{"formula": "AgTa3O8", "sg": "Ibam, no. 72", "xc": "hybrid DFT (HSE06)", "cell volume V [Å³]": 531.4, "number of formula units Z": 4, "volume per atom [Å³]": 11.07}
{"formula": "alpha-PbO", "sg": "P4/nmm, no. 129", "xc": "PBEsol+D3(BJ)", "unit cell volume (Z = 2) [Å³]": 73.90, "volume per atom [Å³]": 18.47}
{"formula": "ordered CdS0.25Se0.75", "sg": "Pm, no. 6", "xc": "DFT (r2SCAN)", "unit cell volume (8 atoms) [Å³]": 223.6}
{"formula": "Ba2AsCl", "sg": "R-3m", "xc": "DFT (LDA)", "cell volume V (hexagonal axes) [Å³]": 404.3, "number of formula units Z": 3}
{"formula": "GaS", "sg": "P63mc, no. 186", "xc": "r2SCAN+D3(BJ)", "cell volume V [Å³]": 344.5, "number of atoms in the cell": 16, "volume per atom [Å³]": 21.53}
{"formula": "LaGe2NbO8", "sg": "I-4m2, no. 119", "xc": "DFT (r2SCAN)", "unit cell volume [Å³]": 305.7, "number of formula units Z": 2, "volume per atom [Å³]": 12.74}
{"formula": "Rb4CaBr6", "sg": "R-3c, no. 167", "xc": "r2SCAN+rVV10", "cell volume V (hexagonal axes) [Å³]": 2410, "number of atoms in the cell": 66}
{"formula": "corundum-type Mn2O3", "sg": "R-3c, no. 167", "xc": "DFT (r2SCAN)", "volume of the conventional unit cell (hexagonal axes, 30 atoms) [Å³]": 304.4}
{"formula": "ThZrO4", "sg": "P2/c, no. 13", "xc": "hybrid DFT (HSE06)", "conventional cell volume [Å³]": 162.0, "number of formula units Z": 2, "volume per atom [Å³]": 13.50}
{"formula": "Ni2RuAl4", "sg": "R3m, no. 160", "xc": "hybrid DFT (HSE06)", "volume of the unit cell (hexagonal axes, Z = 3) [Å³]": 283.3}
{"formula": "orthorhombic perovskite NdVO3", "xc": "DFT (r2SCAN)", "cell volume (20 atoms) [Å³]": 236.2}
{"formula": "SrMg15O16", "sg": "Im-3m", "xc": "DFT (r2SCAN)", "cell volume V [Å³]": 630.4, "number of formula units Z": 2, "volume per atom [Å³]": 9.850}